Y3IrPt2In3 (P-62m) | r2SCAN meta-GGA | energy above hull: 0.0 meV/atom | cohesive energy: 5.25 eV/atom | states at Fermi level: 0.74 per eV per atom | unenhanced Sommerfeld coefficient: 15.66 mJ/(mol K²) | density: 10.19 g/cm³ | formation energy with spin-orbit coupling: -1.012 eV/atom
LaAmN2 (R-3m) | r2SCAN meta-GGA | energy above hull: 44 meV/atom | cohesive energy: 5.32 eV/atom | states at Fermi level: 0.52 per eV per atom | unenhanced Sommerfeld coefficient: 4.92 mJ/(mol K²) | density: 10.04 g/cm³ | formation energy with spin-orbit coupling: -1.432 eV/atom
Y2AlSb (Amm2) | r2SCAN+rVV10 | energy above hull: 95 meV/atom | cohesive energy: 4.67 eV/atom | states at Fermi level: 0.52 per eV per atom | unenhanced Sommerfeld coefficient: 4.92 mJ/(mol K²) | density: 5.31 g/cm³ | formation energy with spin-orbit coupling: -0.862 eV/atom
LaCo4Sn12 (Im-3) | r2SCAN meta-GGA | energy above hull: 110 meV/atom | cohesive energy: 3.67 eV/atom | states at Fermi level: 0.49 per eV per atom | unenhanced Sommerfeld coefficient: 19.7 mJ/(mol K²) | density: 7.69 g/cm³ | formation energy with spin-orbit coupling: -0.022 eV/atom
Ca4ScMg5 (P4/mmm) | r2SCAN meta-GGA | energy above hull: 40 meV/atom | cohesive energy: 2.15 eV/atom | states at Fermi level: 0.77 per eV per atom | unenhanced Sommerfeld coefficient: 18.1 mJ/(mol K²) | density: 1.84 g/cm³
La6Rh3Te (P21/m) | r2SCAN meta-GGA | energy above hull: 18 meV/atom | cohesive energy: 5.10 eV/atom | states at Fermi level: 0.68 per eV per atom | unenhanced Sommerfeld coefficient: 15.9 mJ/(mol K²) | density: 6.87 g/cm³ | formation energy with spin-orbit coupling: -0.881 eV/atom
Heusler TiMnCo2 | r2SCAN meta-GGA | energy above hull: 0.0 meV/atom | cohesive energy: 4.72 eV/atom | states at Fermi level: 0.36 per eV per atom | unenhanced Sommerfeld coefficient: 3.40 mJ/(mol K²) | density: 7.33 g/cm³
AgNiBr4 (P2/m) | r2SCAN+U+rVV10 | energy above hull: 35 meV/atom | states at Fermi level: 0.45 per eV per atom | unenhanced Sommerfeld coefficient: 6.30 mJ/(mol K²) | density: 5.33 g/cm³
AuCu3-type YbTl3 | r2SCAN meta-GGA | energy above hull: 0.0 meV/atom | cohesive energy: 2.36 eV/atom | states at Fermi level: 0.65 per eV per atom | unenhanced Sommerfeld coefficient: 6.12 mJ/(mol K²) | density: 12.06 g/cm³ | formation energy with spin-orbit coupling: -0.327 eV/atom; vs experiment: formation enthalpy -26.21 kcal/mol (AuCu3 type, 298 K, DTA)
La2CoCu (P21/m) | r2SCAN meta-GGA | energy above hull: 104 meV/atom | cohesive energy: 4.13 eV/atom | states at Fermi level: 0.68 per eV per atom | unenhanced Sommerfeld coefficient: 6.44 mJ/(mol K²) | density: 7.01 g/cm³
TiWRh6 (P-6m2) | r2SCAN meta-GGA | energy above hull: 0.0 meV/atom | cohesive energy: 6.15 eV/atom | states at Fermi level: 0.63 per eV per atom | unenhanced Sommerfeld coefficient: 11.84 mJ/(mol K²) | density: 12.61 g/cm³ | formation energy with spin-orbit coupling: -0.480 eV/atom
Tc2O3Cl4 (C2/m) | r2SCAN+rVV10 | energy above hull: 0.0 meV/atom | cohesive energy: 4.26 eV/atom | states at Fermi level: 0.11 per eV per atom | unenhanced Sommerfeld coefficient: 2.34 mJ/(mol K²) | density: 3.52 g/cm³
CaFe4Sn6 (Fmm2) | r2SCAN meta-GGA | energy above hull: 156 meV/atom | cohesive energy: 3.66 eV/atom | states at Fermi level: 0.51 per eV per atom | unenhanced Sommerfeld coefficient: 13.3 mJ/(mol K²) | density: 7.21 g/cm³ | formation energy with spin-orbit coupling: 0.008 eV/atom
UCuPN (P4/nmm) | r2SCAN meta-GGA | energy above hull: 0.0 meV/atom | cohesive energy: 5.53 eV/atom | states at Fermi level: 0.31 per eV per atom | unenhanced Sommerfeld coefficient: 2.92 mJ/(mol K²) | density: 9.98 g/cm³ | formation energy with spin-orbit coupling: -1.180 eV/atom
Sc2AsTe (R-3m) | r2SCAN meta-GGA | energy above hull: 38 meV/atom | cohesive energy: 4.81 eV/atom | states at Fermi level: 0.47 per eV per atom | unenhanced Sommerfeld coefficient: 4.44 mJ/(mol K²) | density: 5.29 g/cm³ | formation energy with spin-orbit coupling: -1.505 eV/atom
Ta2V3B2 (C2/m) | r2SCAN meta-GGA | energy above hull: 78 meV/atom | cohesive energy: 6.59 eV/atom | states at Fermi level: 0.65 per eV per atom | unenhanced Sommerfeld coefficient: 10.78 mJ/(mol K²) | density: 10.43 g/cm³ | formation energy with spin-orbit coupling: -0.543 eV/atom
MgAg2Zn9 (R-3m) | r2SCAN meta-GGA | energy above hull: 13 meV/atom | cohesive energy: 1.78 eV/atom | states at Fermi level: 0.18 per eV per atom | unenhanced Sommerfeld coefficient: 5.0 mJ/(mol K²) | density: 7.49 g/cm³
BaPt3Ga5 (Cmcm) | r2SCAN meta-GGA | energy above hull: 26 meV/atom | cohesive energy: 4.43 eV/atom | states at Fermi level: 0.37 per eV per atom | unenhanced Sommerfeld coefficient: 7.92 mJ/(mol K²) | density: 10.15 g/cm³ | formation energy with spin-orbit coupling: -0.717 eV/atom
Au2InGaSe4 (I-4) | r2SCAN+rVV10 | energy above hull: 114 meV/atom | cohesive energy: 3.36 eV/atom | states at Fermi level: 0.007 per eV per atom | unenhanced Sommerfeld coefficient: 0.128 mJ/(mol K²) | density: 7.24 g/cm³ | formation energy with spin-orbit coupling: -0.331 eV/atom
MgAg7Ga2Sn2 (Cmmm) | r2SCAN meta-GGA | energy above hull: 82 meV/atom | cohesive energy: 2.80 eV/atom | states at Fermi level: 0.33 per eV per atom | unenhanced Sommerfeld coefficient: 9.4 mJ/(mol K²) | density: 8.41 g/cm³ | formation energy with spin-orbit coupling: 0.034 eV/atom
NiGe (P4/nmm) | r2SCAN meta-GGA | energy above hull: 122 meV/atom | cohesive energy: 4.41 eV/atom | states at Fermi level: 0.29 per eV per atom | unenhanced Sommerfeld coefficient: 1.36 mJ/(mol K²) | density: 8.41 g/cm³
Ni2IrPt3 (Cmmm) | r2SCAN meta-GGA | energy above hull: 77 meV/atom | cohesive energy: 5.61 eV/atom | states at Fermi level: 1.12 per eV per atom | unenhanced Sommerfeld coefficient: 15.78 mJ/(mol K²) | density: 18.12 g/cm³ | formation energy with spin-orbit coupling: -0.030 eV/atom
Ta12Cr (R-3m) | r2SCAN meta-GGA | energy above hull: 100 meV/atom | cohesive energy: 7.52 eV/atom | states at Fermi level: 0.60 per eV per atom | unenhanced Sommerfeld coefficient: 18.6 mJ/(mol K²) | density: 15.7 g/cm³ | formation energy with spin-orbit coupling: 0.086 eV/atom
Ti6ON5 (C2/m) | r2SCAN meta-GGA | energy above hull: 3 meV/atom | cohesive energy: 6.66 eV/atom | states at Fermi level: 0.49 per eV per atom | unenhanced Sommerfeld coefficient: 13.9 mJ/(mol K²) | density: 5.41 g/cm³